compound & symmetry & case & functional & result \\
\hline
ScSbTe3 & Pnma & interstitial H & HSE06 hybrid DFT & trap level E$_{t}$ − E$_{v}$ (+/−) 0.64 eV; trap depth E$_{c}$ − E$_{t}$ (+/−) 0.51 eV \\
Be2Sn2AsP3 & C2 & - & r2SCAN meta-GGA & α$_{e}$ 0.200; electron polaron binding energy E$_{p}$ 7.7 meV; electron polaron effective mass 0.36 m₀; hole Fröhlich coupling constant 0.171; polaron binding energy for holes 6.7 meV; mean LO phonon frequency ω$_{LO}$ 39 meV \\
orthorhombic Ba$_{5}$Sr$_{2}$Mg & Pmc2$_{1}$, no. 26 & - & r2SCAN meta-GGA & magnetic moment per atom 0.0 μB per atom \\
monoclinic Au$_{5}$InSb$_{2}$ & P2$_{1}$/m, no. 11 & - & r2SCAN meta-GGA & ρλ product along the least favorable axis 23.8 ×10⁻¹⁶ Ω m² \\
LaCuAl3 & I4mm & - & r2SCAN meta-GGA & real part of the dielectric constant at a wavelength of 633 nm -1.5; imaginary part of the dielectric function at 633 nm 26 \\
BaYAgSe3 & Cmcm & - & r2SCAN meta-GGA & theoretical density 5.80 g/cc; E$_{hull}$ (compound itself excluded from the hull) -15 meV/atom; crystal binding energy relative to isolated atoms 4.58 eV per atom \\
cubic VCoSi & F-43m, no. 216 & +0.8% biaxial strain in the (001) plane & r2SCAN meta-GGA & calculated energy gap 0.7 eV \\
trigonal ZnIrF$_{6}$ & P-31c, no. 163 & - & HSE06 hybrid DFT & calculated direct gap E$_{g}$^dir 2.14 eV \\